GGA-PBE gives Ba2AuAlGe2 (Imm2) a cell volume (Z = 2) of 346.9 Å³. r²SCAN predicts that Rh2TaSbO8 (Cmm2) has a unit cell volume (24 atoms) of 268.6 Å³ and a volume per atom of 11.19 Å³. r²SCAN predicts that LiMg2HgF8 (Cmmm) has a conventional cell volume of 291.8 Å³ and a number of atoms in the cell of 24. r²SCAN gives Na6BeO4 (P6_3mc) a volume of the conventional unit cell (Z = 2) of 255.2 Å³. r2SCAN+U gives GeV2O6 (P-1) a volume of the unit cell of 93.06 Å³ and a number of atoms in the cell of 9. r²SCAN gives lithium iron nitride (Ibam) a cell volume of 220.1 Å³ and a number of formula units Z of 4. r²SCAN predicts that NbRu2Ag (P4/mmm) has a volume of the unit cell (4 atoms) of 60.65 Å³ and a volume per atom of 15.16 Å³. GGA-PBEsol predicts that Cd4TeSe2S (P-42m) has a unit cell volume of 229.9 Å³ and a number of formula units Z of 1. MACE-MPA-0 (machine-learned potential) predicts that HfTaV2Ge2 (P4mm) has a volume of the conventional unit cell of 95.09 Å³ and a number of formula units Z of 1. GGA-PBEsol gives LaNiAl (C2/m) a cell volume of 241.9 Å³ and a number of formula units Z of 4. HSE gives YLuBiO2 (I4mm) a unit cell volume of 196.6 Å³ and a number of atoms in the cell of 10. r²SCAN predicts that LiMgGaAlPbBi (Pm) has a unit-cell volume of 1742 Å³, a number of atoms in the cell of 72 and a volume per atom of 24.19 Å³. r²SCAN gives WRh4Pt4 (I4/mmm) a cell volume V (Z = 2) of 262.9 Å³ and a volume per atom of 14.60 Å³. WC predicts that hexagonal La2O3 (P-3m1) has a unit-cell volume of 79.85 Å³, a number of formula units Z of 1 and a volume per atom of 15.97 Å³. r2SCAN+D3(BJ) predicts that Ba2Zn (C2/m) has a unit cell volume (6 atoms) of 253.7 Å³. r²SCAN predicts that Ti2Cr4Si5 (Ibam) has a cell volume V of 558.8 Å³ and a number of formula units Z of 4.